formula  symmetry  theory  result
HfSiO  No. 129  PBEsol  unit cell volume (Z = 2) 76.24 Å³
Sc2AsSb  No. 166  PBEsol  unit cell volume (hexagonal axes) 264.9 Å³; number of formula units Z 3
Ag3BO3  R32  r²SCAN  unit cell volume (hexagonal axes) 280.6 Å³; number of formula units Z 3
CsIn(CO3)2  R-3  HSE06  unit cell volume (hexagonal axes) 459.3 Å³; number of formula units Z 3; volume per atom 15.31 Å³
SrLaGa  No. 63  r2SCAN+rVV10  unit cell volume 437.5 Å³; number of formula units Z 4
HfSbTe4  No. 10  rev-vdW-DF2  unit cell volume 190.8 Å³; number of formula units Z 1
Pt2Au  I4/mmm  HISS  unit cell volume 94.88 Å³; number of formula units Z 2
Mo  Im-3m  MACE-MPA-0 (machine-learned potential)  unit cell volume 31.29 Å³; number of atoms in the cell 2; volume per atom 15.65 Å³
LuZr2As3  No. 194  r²SCAN  unit cell volume (Z = 2) 254.5 Å³
La8P8Se7S  Pm  PBEsol  unit cell volume 569.7 Å³; number of atoms in the cell 24; volume per atom 23.74 Å³
NiAgCo3  No. 8  EAM (force field)  unit cell volume (10 atoms) 125.2 Å³
TlInTe2 (thallium indium ditelluride)  No. 131  PBE  unit cell volume 291.1 Å³; number of formula units Z 2
RuPdSi2  Pmc21  HISS  unit cell volume (Z = 2) 109.2 Å³
Cs2SrMnBr6  No. 225  HSEsol  unit cell volume 1407 Å³; number of formula units Z 4; volume per atom 35.18 Å³
TiNb5In2  No. 139  HSE06  unit cell volume 295.9 Å³; number of formula units Z 2
Ba3Sb2P  No. 189  HSE06  unit cell volume (Z = 2) 475.8 Å³
Ca2ThTe4  No. 65  r2SCAN+D3(BJ)-ATM  unit cell volume (Z = 2) 510.2 Å³
Si3C2Ge  No. 36  PET-OMAD-S (machine-learned potential)  unit cell volume 315.0 Å³; number of formula units Z 4
TiPt3  No. 139  PET-MAD-S 1.6 (machine-learned potential)  unit cell volume 121.5 Å³; number of atoms in the cell 8
RhPdAs  No. 129  PET-MAD-S 1.6 (machine-learned potential)  unit cell volume (6 atoms) 93.33 Å³
LiBiCl4  No. 12  PBE+D3(BJ)  unit cell volume 304.5 Å³; number of atoms in the cell 12; volume per atom 25.37 Å³
In3AlN4  No. 156  SCAN  unit cell volume (8 atoms) 113.7 Å³
Zr3SSe3Te2  No. 156  rev-vdW-DF2  unit cell volume 240.3 Å³; number of formula units Z 1; volume per atom 26.70 Å³
Ta2NbIr3Ga3  No. 38  PET-MAD-S 1.6 (machine-learned potential)  unit cell volume 278.5 Å³; number of formula units Z 2